| crystal | symmetry | theory | result |
|---|---|---|---|
| chalcopyrite MgSiP2 | I-42d | r²SCAN | unit cell volume (Z = 4) 332.4 Å³ |
| ordered In0.25Ga0.75P0.25As0.75 | #25 | PET-MAD-S 1.6 (machine-learned potential) | cell volume (8 atoms) 187.5 Å³; volume per atom 23.44 Å³ |
| Pd2CoTa3Ge3 | #38 | r²SCAN | unit-cell volume 272.6 Å³; number of formula units Z 2; volume per atom 15.14 Å³ |
| Au2Ta5TiHf2 | #51 | GGA-PBEsol | unit cell volume (40 atoms) 718.8 Å³ |
| CaFe2C4O12 | #148 | r²SCAN+U | volume of the conventional unit cell (hexagonal axes) 608.8 Å³; number of formula units Z 3; volume per atom 10.68 Å³ |
| CoMn | #187 | OFR2 | volume of the unit cell 20.02 Å³; number of atoms in the cell 2 |
| Mn4NbTi3 | #12 | GGA-PBEsol | cell volume (Z = 4) 416.0 Å³ |
| FeO | Fddd | r²SCAN+U | conventional cell volume 494.4 Å³; number of atoms in the cell 32; volume per atom 15.45 Å³ |
| AlCu2Ni | #216 | rVV10 | cell volume V (Z = 4) 195.4 Å³ |
| Zn2AlO6As | #57 | r²SCAN+rVV10 | volume of the unit cell 832.0 Å³; number of formula units Z 8; volume per atom 10.40 Å³ |
| Ir3W2B5 | #44 | r²SCAN | volume of the unit cell 212.6 Å³; number of formula units Z 2 |
| Ag4BaAs2 | #166 | r²SCAN | conventional cell volume (hexagonal axes, Z = 3) 465.8 Å³; volume per atom 22.18 Å³ |
| galena (lead sulfide) | - | GGA-PBE | volume of the unit cell (Z = 4) 215.4 Å³ |
| HfSi4C5 | #156 | GGA-PBE | unit cell volume 116.6 Å³; number of atoms in the cell 10 |
| Ca2GeS4 | #11 | r²SCAN | volume of the unit cell 322.3 Å³; number of formula units Z 2; volume per atom 23.02 Å³ |
| bismuth chromite | #155 | PET-OMat-S (machine-learned potential) | volume of the unit cell (hexagonal axes, Z = 6) 403.5 Å³ |
| TaAgCs2Se4 | #70 | GGA-PBEsol | volume of the conventional unit cell (64 atoms) 2185 Å³ |
| Au3AgTa6 | #38 | PET-OMAD-S (machine-learned potential) | unit cell volume (Z = 2) 343.5 Å³ |
| cubic germanium telluride | - | PET-OMat-S (machine-learned potential) | unit cell volume 216.1 Å³; number of formula units Z 4 |
| Zn4NbZr3 | #123 | r²SCAN | unit cell volume 142.1 Å³; number of atoms in the cell 8 |
| MoWN2 | #156 | PET-OMat-S (machine-learned potential) | cell volume 47.45 Å³; number of formula units Z 1 |
| Mg3Li2Ge2 | #72 | r²SCAN | unit cell volume 529.5 Å³; number of formula units Z 4 |
| Ca2SCl2 | #164 | r²SCAN+D3(BJ) | unit cell volume 126.9 Å³; number of formula units Z 1 |
| FeRh3Be16Al4 | P3m1 | r²SCAN | unit cell volume (24 atoms) 223.7 Å³; volume per atom 9.320 Å³ |